Simulation summary

| crystal | space group | case | functional | remark | result |
|---|---|---|---|---|---|
| orthorhombic C3H9Cl3MnN2O2 | #29 | - | r2SCAN+U+rVV10 | - | electron effective mass 13.00 electron masses |
| tetragonal La3N5P | #140 | - | r²SCAN | - | nearest neighbours (P–N) 1.65 Å; nearest neighbours (La–N) 2.50 Å |
| tetragonal lanthanum oxyhydride | #129 | - | r²SCAN | - | formation energy -2.41 eV per atom |
| AgInS2 | Pna21 | - | r²SCAN | - | vibrational free energy (50 K) 30 meV/atom; vibrational free energy (100 K) 24 meV/atom; vibrational free energy (200 K) 0.0 meV/atom; vibrational free energy (298 K) -34 meV/atom; vibrational free energy (600 K) -181 meV/atom; vibrational free energy (1000 K) -436 meV/atom |
| monoclinic MnS6Ti2 | #12 | - | r2SCAN+rVV10 | - | quadrupole coupling size (Ti) 8.98 MHz; highest NQR line (Ti) 1.92 MHz |
| Sr2CuGe3 | Fmmm | - | r²SCAN | - | phonon-limited resistivity at 300 K 56.0 μΩ cm |
| tetragonal CaGeP2 | #122 | - | HSE | - | theoretical band gap 1.55 eV |
| TiNi7Sb2As2 | I4/mmm | - | r²SCAN | - | electrons per atom (filled shells, Sb 5p) 3.3; band centre from the Fermi level (filled shells, Sb 5p) -3.80 eV; electrons per atom (filled shells, As 4s) 1.7; band centre from the Fermi level (filled shells, As 4s) -11.61 eV; electrons per atom (filled shells, As 4p) 3.7; band centre from the Fermi level (filled shells, As 4p) -3.96 eV |
| monoclinic PtS2Se2Ta | #8 | 2D sheet, 3 monolayers | rVV10 | - | density of states within about 0.2 eV of the Fermi level 0.609 states/eV per atom |
| triclinic C13H16N2O2S | #2 | - | HSE | - | theoretical least direct gap 3.36 eV; theoretical band gap with spin-orbit coupling 3.24 eV |
| monoclinic CuInSe3Zr | #11 | - | r²SCAN | - | formation energy -0.95 eV per atom |
| P4/mbm Hf3Si2(110) on Pm-3m KZnF3(110) | - | - | r2SCAN+rVV10 with HSE06 band edges | this method failed a lab check: a barrier's change between two metals on one substrate | electron barrier 1.18 eV; hole barrier 5.20 eV |